First-principles data

At the r2SCAN level, Ba2GaMg3Sn4 [No. 115] shows an imaginary dielectric function ε2 (interband only) at 3 eV of 17 and an imaginary dielectric function ε2 (interband only) at 5 eV of 4.9.